Simulation summary

r2SCAN+rVV10 shifted to the HSE06 gap predicts that orthorhombic KHo₂CuSe₄ (Cmcm, no. 63) (remark: 4f levels left out) has a calculated absorption edge offset above Eg of 0.50 eV, an absorption threshold for vertical transitions at α = 10 μm⁻¹ of 3.45 eV, a direct contribution to the absorption coefficient at 589 nm of 0.39 per μm and a maximum theoretical PV efficiency for a 0.5-micrometer-thick absorber (direct absorption only) of 12.3 %.
r2SCAN shifted to the HSE06 gap gives monoclinic BaSbO₃ (C2/m, no. 12) a calculated absorption edge offset above Eg of 1.20 eV, an absorption threshold for vertical transitions at α = 10 μm⁻¹ of 2.72 eV, a direct contribution to the absorption coefficient at 589 nm of 0.00 per μm and a maximum theoretical PV efficiency for a 0.5-micrometer-thick absorber (direct absorption only) of 4.1 %.